DFT results

Task: estimate the r2SCAN result for orthorhombic YScHf (Cmcm).
Answer: color coordinate L* 78, CIELAB a* 0.00, b* -2 and chroma in the CIE L*a*b* colour space 2

Task: estimate the r2SCAN result for tetragonal SrZn4Si3 (P4/mmm).
Answer: color coordinate L* 79, CIELAB a* 0.00, b* -2 and chroma in the CIE L*a*b* colour space 2

Task: estimate the r2SCAN+rVV10 result for rhombohedral Sc3Se4 (R-3m).
Answer: color coordinate L* 59, CIELAB a* 2, b* -7 and chroma in the CIE L*a*b* colour space 7

Q: What does r2SCAN give for rhombohedral Zr2PdAl3 (R-3m)?
A: The color coordinate L* is 77, the CIELAB a* is 2, the b* is 3 and the chroma in the CIE L*a*b* colour space is 4.

Task: estimate the r2SCAN result for orthorhombic MgPd2In3 (Cmcm).
Answer: color coordinate L* 85, CIELAB a* 0.00, b* 1 and chroma in the CIE L*a*b* colour space 1

Q: What does r2SCAN give for monoclinic PdAu6Zn2 (C2/m)?
A: The color coordinate L* is 85, the CIELAB a* is -1, the b* is 5 and the chroma in the CIE L*a*b* colour space is 5.

Task: estimate the r2SCAN result for hexagonal LaNi6Ga4 (P-6m2).
Answer: color coordinate L* 79, CIELAB a* 0.00, b* 10 and chroma in the CIE L*a*b* colour space 10

Task: estimate the r2SCAN result for tetragonal Ca4LaAg5 (P4/mmm).
Answer: color coordinate L* 83, CIELAB a* -7, b* 12 and chroma in the CIE L*a*b* colour space 14

Task: estimate the r2SCAN result for tetragonal NbRh (P4/mmm).
Answer: color coordinate L* 84, CIELAB a* -2, b* 2 and chroma in the CIE L*a*b* colour space 2

Task: estimate the r2SCAN result for monoclinic Sr2Pd6ZnSi (C2/m).
Answer: color coordinate L* 77, CIELAB a* 2, b* -2 and chroma in the CIE L*a*b* colour space 2

Q: What does r2SCAN give for rhombohedral Ir2Ge3 (R-3c)?
A: The color coordinate L* is 74, the CIELAB a* is 0.00 and the b* is 0.00.

Q: What does r2SCAN+rVV10 give for Cs2Pb2PaS6 (C2/m)?
A: The color coordinate L* is 52, the CIELAB a* is -1, the b* is -7 and the chroma in the CIE L*a*b* colour space is 7.

Q: What does r2SCAN give for tetragonal V2Ni6Cu (P42/mnm)?
A: The color coordinate L* is 86, the CIELAB a* is -2, the b* is -1 and the chroma in the CIE L*a*b* colour space is 3.

Task: estimate the r2SCAN result for PtAu2Zn3 (C2/c).
Answer: color coordinate L* 83, CIELAB a* -3, b* 11 and chroma in the CIE L*a*b* colour space 11

Q: What does r2SCAN give for tetragonal CaTlH (P4/nmm)?
A: The color coordinate L* is 81, the CIELAB a* is -1, the b* is -2 and the chroma in the CIE L*a*b* colour space is 2.

Q: What does r2SCAN give for tetragonal PdCuAu2 (P4/mmm)?
A: The color coordinate L* is 80, the CIELAB a* is 2, the b* is 6 and the chroma in the CIE L*a*b* colour space is 6.

Task: estimate the r2SCAN result for orthorhombic Pd8Bi4S (Pmm2).
Answer: color coordinate L* 81, CIELAB a* 0.00, b* 4 and chroma in the CIE L*a*b* colour space 4

Q: What does r2SCAN give for monoclinic BiSc4TeSe2 (P2/m)?
A: The color coordinate L* is 65, the CIELAB a* is 2, the b* is -2 and the chroma in the CIE L*a*b* colour space is 3.

Q: What does r2SCAN give for orthorhombic LaZn5Ga7 (Imm2)?
A: The color coordinate L* is 91, the CIELAB a* is 1, the b* is 1 and the chroma in the CIE L*a*b* colour space is 1.

Q: What does r2SCAN give for tetragonal Hf5Ga2Sb (I4/mcm)?
A: The color coordinate L* is 73, the CIELAB a* is 1, the b* is 4 and the chroma in the CIE L*a*b* colour space is 4.

Task: estimate the r2SCAN result for monoclinic Ca2CuP2 (C2/m).
Answer: color coordinate L* 67, CIELAB a* -2, b* -2 and chroma in the CIE L*a*b* colour space 3

Task: estimate the r2SCAN result for Nb6AuAl (Pm-3).
Answer: color coordinate L* 83, CIELAB a* 2, b* 3 and chroma in the CIE L*a*b* colour space 4

Q: What does r2SCAN give for tetragonal Ba2Au4ZnSn3 (P-4m2)?
A: The color coordinate L* is 81, the CIELAB a* is -3, the b* is 6 and the chroma in the CIE L*a*b* colour space is 7.

Task: estimate the r2SCAN result for tetragonal FeCoGa2 (P4/mmm).
Answer: color coordinate L* 77, CIELAB a* 1, b* 5 and chroma in the CIE L*a*b* colour space 5